tetragonal TiNb intermetallic (#141) by MACE-MPA-0 (machine-learned potential) => conventional cell volume 280.9 Å³, number of formula units Z 8, volume per atom 17.56 Å³
MgZnSe2 (P-4m2) by DFT-r2SCAN => unit-cell volume 97.92 Å³, number of atoms in the cell 4
tetragonal BaNi2As2 (I4/mmm) by DFT-PBE => volume of the unit cell 205.0 Å³, number of formula units Z 2
rhombohedral ordered Cd0.5Zn0.5SnO3 (#146) by AM05 => unit cell volume (hexagonal axes, 30 atoms) 368.2 Å³